Co8MgLa3 (space group P3m1) was studied in r²SCAN, where its unit cell volume (12 atoms) equals 196.1 Å³.
Cr2GaNaO4 (space group P3m1) was studied in r²SCAN+U, where its unit cell volume equals 888.0 Å³ and its number of formula units Z equals 10.
Within GGA-PBEsol, ordered Sn0.5Ge0.5P (space group I-42d) is found to have a unit cell volume (16 atoms) of 345.1 Å³.
LaAuTe2 (space group Pnnm) was studied in GGA-PBEsol, where its unit cell volume (8 atoms) equals 263.0 Å³.
Within r²SCAN+U, VTi2O6 (space group P4_2/mnm) is found to have a unit cell volume of 184.3 Å³ and a number of formula units Z of 2.
Ni3Te4 (space group R-3m) was studied in rev-vdW-DF2, where its unit cell volume (hexagonal axes, 21 atoms) equals 440.9 Å³ and its volume per atom equals 21.00 Å³.
Within SevenNet-l3i5 (machine-learned potential), BAlNP (space group R3m) is found to have a unit cell volume (hexagonal axes) of 137.6 Å³ and a number of formula units Z of 3.
Within r²SCAN+rVV10, GaCdAsO (space group R-3) is found to have a unit cell volume (hexagonal axes, Z = 18) of 1534 Å³.
ferric oxide (space group R-3c) was studied in rigid-ion Morse (force field), where its unit cell volume (hexagonal axes, 30 atoms) equals 285.1 Å³ and its volume per atom equals 9.504 Å³.
Within SCAN+rVV10, Bi3Be4Na (space group R-3m) is found to have a unit cell volume (hexagonal axes) of 513.7 Å³, a number of formula units Z of 3 and a volume per atom of 21.40 Å³.
Within PET-OMAD-S+D3(BJ) (machine-learned potential), CuTe2I (space group P2_1/c) (remark: doubtful: it relaxed to a cell whose proportions differ from the given one's by over 8%) is found to have a unit cell volume (Z = 4) of 423.3 Å³ and a volume per atom of 26.46 Å³.
In4AsSb3 (space group P-4m2) was studied in PET-MAD-S 1.6 (machine-learned potential), where its unit cell volume equals 265.8 Å³, its number of atoms in the cell equals 8 and its volume per atom equals 33.22 Å³.
Within LDA, NaNCO (space group R3m) is found to have a unit cell volume (hexagonal axes) of 154.6 Å³, a number of atoms in the cell of 12 and a volume per atom of 12.88 Å³.
GaSc6YN8 (space group Pm) was studied in SevenNet-l3i5 (machine-learned potential), where its unit cell volume (Z = 1) equals 188.9 Å³ and its volume per atom equals 11.81 Å³.
Within r²SCAN, Y4Al2O9 (space group P21/c) is found to have a unit cell volume of 814.8 Å³, a number of formula units Z of 4 and a volume per atom of 13.58 Å³.
Within r²SCAN, ZrVO7P (space group Pca2_1) is found to have a unit cell volume (Z = 4) of 655.6 Å³.
Within RPBE, fcc La (space group Fm-3m) is found to have a unit cell volume of 155.6 Å³ and a number of atoms in the cell of 4.
Within LDA, Al2InP2As (space group P3m1) is found to have a unit cell volume of 133.7 Å³, a number of formula units Z of 1 and a volume per atom of 22.29 Å³.
Ag2CsF5 (space group Cmmm) was studied in r²SCAN, where its unit cell volume equals 272.2 Å³, its number of formula units Z equals 2 and its volume per atom equals 17.01 Å³.
SnCdPb3S5 (space group I4mm) was studied in GGA-PBEsol, where its unit cell volume equals 486.9 Å³ and its number of atoms in the cell equals 20.
K2SnAsH (space group P21/m) was studied in r²SCAN+rVV10, where its unit cell volume (Z = 2) equals 281.4 Å³.
Within PET-OMAD-S (machine-learned potential), tantalum monoboride (space group Cmcm) is found to have a unit cell volume (Z = 4) of 88.92 Å³.
Zn6Au3Ir (space group P2_1/m) was studied in r²SCAN, where its unit cell volume (20 atoms) equals 300.4 Å³.
ferruccite (sodium tetrafluoroborate) was studied in revPBE+D3, where its unit cell volume (Z = 4) equals 305.3 Å³.